First-principles data

černýite (copper cadmium tin sulphide)
functional: PBEsol
remark: without LO-TO splitting
highest optical phonon frequency at Γ: 339 1/cm

TiSnPtSe6 (P312), at p = 1.5 GPa
functional: r2SCAN+rVV10
remark: without LO-TO splitting
highest optical phonon frequency at Γ: 241 1/cm

L10 NiPt
functional: PBEsol
remark: without LO-TO splitting
highest optical phonon frequency at Γ: 248 1/cm

In3AlN2SbP (Cm)
functional: r2SCAN
remark: without LO-TO splitting
highest optical phonon frequency at Γ: 661 1/cm

ytterbium dichloride (Pbca)
functional: r2SCAN
remark: without LO-TO splitting
highest optical phonon frequency at Γ: 249 1/cm

PbMg2H6 (P4/mmm)
functional: vdW-DF-C09
remark: without LO-TO splitting
highest optical phonon frequency at Γ: 1670 1/cm

NiCo2GeSi2 (P4mm)
functional: PET-OMat-S (machine-learned potential)
remark: without LO-TO splitting
highest optical phonon frequency at Γ: 354 1/cm

CuNb5 (Cmmm)
functional: PBEsol
remark: without LO-TO splitting
highest optical phonon frequency at Γ: 222 1/cm